Crystal & Symmetry & Case & Functional & Resistivity at 300 K of a square wire 8 nm wide in r2SCAN, with any correction for spin-orbit coupling [μΩ cm] \\
\hline
Sc3Zr2N4 & C2/m & spin-orbit: if heavy & r²SCAN & 32.3 \\